{"compound": "Ca₃CdZnAs₂S₂", "space_group": "#160", "method": "DD-RSH-CAM with spin-orbit coupling", "calculated excess of the least direct gap over the band gap by DD-RSH-CAM [eV]": 0.23}